CoNi$_{4}$ (space group No. 166) / SevenNet-l3i5 (machine-learned potential) / second-order elastic constant C$_{44}$: 81.76 GPa / ν$_{H}$: 0.319 / longitudinal acoustic velocity (polycrystalline average): 6.205 km s⁻¹ / speed of sound (shear waves, polycrystal): 3.199 km s⁻¹ / Debye temperature from elastic constants: 482.7 K